{"compound": "tetragonal CuHg2BSe4", "space_group": "I-4", "system": "point defect Cd_i", "method": "a hydrogen-like model (on r²SCAN's band mass)", "remark": "a hydrogen-like estimate", "defect's donor level by HSE06, below the conduction-band bottom [eV]": 0.00, "defect's deepest level by HSE06, from the nearer band edge [eV]": 0.01}